DFT results

compound, symmetry, system, functional, remark, result, measured
AsLa2O2SbZn2, "P4mm, No. 99", "+2.4% (001) biaxial strain, out-of-plane dimension fixed", r²SCANh, -, calculated E_g^dir 0.955 eV, -
ZnWN2, P63/mmc, -0.75% biaxial strain in the (10-10) plane, DFT-HSE06, -, calculated E_g^dir 2.387 eV, -
C5H5ClIAs, "P2_1/m, No. 11", P = 3 GPa, DD-RSH-CAM, -, calculated E_g^dir 3.782 eV, -
Al2SSn, "I-42d, No. 122", -, TM, -, calculated E_g^dir 1.300 eV, -
C8H9NOS, "P-1, No. 2", P = 3 GPa, HSE06+D3, -, calculated E_g^dir 4.456 eV; hole eff. mass (directional harmonic avg.) 1.947 m_0, -
ordered Si0.5Sn0.5, "Imm2, No. 44", under uniaxial strain of -1.5% in the [001] direction, SCAN+rVV10, doubtful: the gap is so narrow that the bands may be crossed or inverted, calculated E_g^dir 0.189 eV, -
InGa3As4, Pmm2, -1% biaxial strain in the (010) plane, DFT-HSE06, -, calculated E_g^dir 0.939 eV; strain energy E_s 2.229 meV/atom; direction-averaged in-plane stress σ_ip (positive for tension) -1.490 GPa, "In0.25Ga0.75As (alloy, F-43m): band gap = 1.18 eV (film, strained on GaAs, optical measurement)"
BiITe, "P3m1, No. 156", -, vdW-DF3-opt1, -, calculated E_g^dir 1.129 eV, BiITe (P-3m1): band gap = 0.38 eV
As2Ge2Te5, "P-3m1, No. 164", under uniaxial strain of -2.25% in the [11-20] direction, CAM-B3LYP, doubtful, calculated E_g^dir 2.367 eV, -
Cd2Hg2S3Se, "Pm, No. 6", "-2.25% (010) biaxial strain, out-of-plane dimension fixed", rSCAN, -, calculated E_g^dir 0.487 eV, -
AgCd2AlO4, I-42m, -, HSE12s, -, calculated E_g^dir 2.106 eV, -
CdPb3Se2Te2, "R3m, No. 160", -, RS-DDH, -, calculated E_g^dir 0.971 eV, -
CuZnHgBSe4, I-4, on the lattice of CuZnHgBS4, AM05+U, -, calculated E_g^dir 1.032 eV, -
BBaO3, "P1, No. 1", P = 3 GPa, GW (G₀W₀@HSE06), -, calculated E_g^dir 6.830 eV, -
Bi2LiNaS4, "P2/m, No. 10", in the LiNaBi2Se4 lattice, DSH, -, calculated E_g^dir 2.341 eV, -
BiNa2SeTe3Y, "Pm, No. 6", biaxially strained by +1% in the (010) plane, HISS, -, calculated E_g^dir 2.490 eV, -
CdSnHg2Se4, Pmn21, -, DFT-PBEsol, -, calculated E_g^dir 0.844 eV, -
AlBi3O6, "R3, No. 146", P = 9 GPa, mBJ, -, calculated E_g^dir 2.652 eV, -
LaSc6GaN8, C2/m, -, DFT-HSE06, -, calculated E_g^dir 0.665 eV, -
CuHgIS(010) surface, "Pna2_1, No. 33", slab thickness = 8.3 Å, DFT-HSE06, -, calculated E_g^dir 2.152 eV, -
BiCu2LaO2Se2, "P4mm, No. 99", -, LC-ωPBE, -, calculated E_g^dir 5.477 eV, -
BiGaO6W, "P312, No. 149", -, RS-DDH, -, calculated E_g^dir 3.032 eV, -
Ca4H6BrCl, C2/m, "+1.5% biaxial strain in the (010) plane, other dimensions held", DFT-HSE06, -, calculated E_g^dir 2.788 eV, -
InMgRhTi, "F-43m, No. 216", -, DFT-HSE06, -, calculated E_g^dir 1.630 eV, -